Calculated properties

With r²SCAN+D3(BJ), we obtain for N (Cmcm) (uniaxial strain ε = +3% along [010]) (remark: doubtful: two programs disagree under rev-vdW-DF2) a V/N of 20 A^3/atom.